Computed values

Compound & Space group & System & Functional & Remark & Result & experiment \\
\hline
Mo₃V & No. 123 & - & r²SCAN & - & volume 15 Å³ per atom & - \\
C₂₀H₂₀AgF₆N₄Sb & No. 82 & - & r²SCAN+rVV10 & - & energy above hull 238 meV/atom; cohesive energy 4.81 eV/atom; density 1.96 g/cm³; formation energy with spin-orbit coupling -0.362 eV/atom & - \\
In₂Pd₅La & No. 71 & - & r²SCAN & - & field gradient Vzz (La) -4.18 ×10²¹ V/m²; field gradient's asymmetry (La) 0.22; quadrupole coupling size (La) 20.8 MHz; highest NQR line (La) 4.44 MHz; field gradient Vzz (In) -20.9 ×10²¹ V/m²; field gradient's asymmetry (In) 0.01 & - \\
GaNi₄Zr & No. 216 & - & r²SCAN & - & wavelength (dip in reflectance) 570 nm; reflectance (dip in reflectance) 50 % & - \\
In₂CdTe₄ & No. 121 & - & r²SCAN & - & r2SCAN gap without the coupling 1.04 eV & In2CdTe4 (I-4): band gap = 1.15 eV (293 K, indirect, unpolarized, optical absorption) \\
Na3MnBr6 & C2/c & - & r²SCAN+U+rVV10 & - & field gradient Vzz (Mn) 4.00 ×10²¹ V/m²; field gradient's asymmetry (Mn) 0.05; quadrupole coupling size (Mn) 31.9 MHz; highest NQR line (Mn) 9.57 MHz & - \\
Ba(PF6)F & P-1 & (010) surface, ending in half a plane of F over F, from the bulk band edges & HSE06 & - & surface electron affinity 1.2 eV & - \\
CdSiAs₂ (101) (I4̄2d)/ZnSnP₂ (101) (I4̄2d) interface, fit 2 & - & - & r²SCAN+rVV10 & not checked against measurements & valence offset (film less substrate) 0.12 eV; conduction offset (film less substrate) -0.06 eV & - \\